## HfSeH2 in R3m, on the lattice of HfSH2
HSE12s results
calculated band gap: 1.02 eV

## Al2InNSb2 in Cm
BLYP results
density of states within about 0.2 eV of the Fermi level: 0.254 states/eV per atom

## Al3In4NAs6 in R3m
r2SCAN results
density: 4.948 g/cm³
mean distance to the nearest neighbour: 2.436 Å
lattice constant a: 4.076 Å
lattice constant c: 70.22 Å
mean distance from the In site to its first shell of neighbours: 2.518 Å

## BiTiS2 in P-6m2, on the lattice of TiBiSe2
HSE06 results
lowest optical phonon at the zone centre (negative if imaginary): -69.78 cm⁻¹

## HfScBa2S6 in Fm-3m
r²SCAN+rVV10 results
states at Fermi level with spin-orbit coupling: 0.40 per eV per atom

## Ni12Eu2P7 in P-6
r2SCAN results
mean Bader basin volume (Eu): 15.9 Å³
mean Bader basin volume (Ni): 10.7 Å³
mean Bader basin volume (P): 14.6 Å³

## AuEuAs in P6_3/mmc
SOGGA11 results
density of states within about 0.4 eV of the Fermi level: 2.489 states/eV per atom
spin polarisation near the Fermi level: 94.39 %
largest spin moment on one atom: 6.508 μB

## orthorhombic tungsten diphosphide, P 2p core-level photoemission, reference: CoP, in space group 62
r2SCAN results
binding energy from the Fermi level: 129.09 eV
binding energy shift: -0.41 eV
initial state part of the shift: -0.66 eV
screening part of the shift: 0.24 eV